Calculated properties

Compound, Space group, Method, Unit-cell volume [Å³], Number of formula units Z
Mg-Ag compound MgAg₂, P6₃/mmc, GGA-PBEsol, 224.8, 4